* orthorhombic Ir6Si5Zr3 (space group Pmmn): DFT-r2SCAN energy above hull 42 meV/atom, cohesive energy 6.95 eV/atom, states at Fermi level 0.42 per eV per atom, unenhanced Sommerfeld coefficient 14.0 mJ/(mol K²), density 11.84 g/cm³, formation energy with spin-orbit coupling -0.991 eV/atom
* Ti2Co4GaAl (space group P4/mmm): DFT-r2SCAN energy above hull 0.0 meV/atom, cohesive energy 4.89 eV/atom, states at Fermi level 0.25 per eV per atom, unenhanced Sommerfeld coefficient 4.64 mJ/(mol K²), density 7.22 g/cm³